| Compound | Space group | Theory | Result |
|---|---|---|---|
| TiMo2N4 | #58 | r2SCAN, harmonic | upper edge divided by lower edge of the lowest-frequency gap in the r2SCAN phonon spectrum (set to 1 without a gap) 1.17; r2SCAN ZPE 84.2 meV atom⁻¹; vibrational entropy S_vib at 298 K (r2SCAN) 91.7 J/(mol K) |
| Mn3CoNi4Al8 | I4/mmm | PBEsol+DMFT | γel 150.78 mJ/(mol K²) |
| Ta2Mo3 | #166 | r2SCAN meta-GGA | E above hull 14 meV atom⁻¹; cohesive energy 6.75 eV atom⁻¹; density of states at the Fermi level 0.42 per eV per atom; bare Sommerfeld coefficient 4.95 mJ/(mol K²); D_calc 13.1 g/cm^3; formation enthalpy with spin-orbit coupling -0.191 eV atom⁻¹ |
| Mn2CoSb | #44 | r2SCAN meta-GGA | constant-volume heat capacity (Cv, 50 K) 32.8 J/(mol K); constant-volume heat capacity (Cv, 100 K) 68.8 J/(mol K); constant-volume heat capacity (Cv, 200 K) 90.0 J/(mol K); constant-volume heat capacity (Cv, 298 K) 95.2 J/(mol K); constant-volume heat capacity (Cv, 600 K) 98.4 J/(mol K); constant-volume heat capacity (Cv, 1000 K) 99.2 J/(mol K) |
| BaSrCu2 | P-3m1 | r2SCAN+rVV10 | E above hull 8 meV atom⁻¹; cohesive energy 3.14 eV atom⁻¹; density of states at the Fermi level 0.58 per eV per atom; bare Sommerfeld coefficient 5.44 mJ/(mol K²); D_calc 4.48 g/cm^3 |
| Zn2Sn2Sb3As | C2 | r2SCAN+rVV10, harmonic, at constant volume | constant-volume heat capacity at 298 K (r2SCAN, harmonic approximation) 191.2 J/(mol K) |
| Ni12Cu3Zn | #123 | r2SCAN meta-GGA | E above hull 46 meV atom⁻¹; cohesive energy 4.30 eV atom⁻¹; density of states at the Fermi level 0.76 per eV per atom; bare Sommerfeld coefficient 28.8 mJ/(mol K²); D_calc 9.25 g/cm^3 |
| Li3Y3HfS8 | #166 | r2SCAN meta-GGA | vibrational entropy at 50 K 34 J/(mol K); vibrational entropy at 100 K 126 J/(mol K); vibrational entropy at 200 K 306 J/(mol K); vibrational entropy at 298 K 436 J/(mol K); vibrational entropy at 600 K 686 J/(mol K); vibrational entropy at 1000 K 874 J/(mol K) |